* Ba2Mg6CuZn [#225]: r2SCAN meta-GGA color coordinate L* 80, CIELAB red-green coordinate a* 0.00, CIE b* -2, colour coordinate C* (CIELAB) 2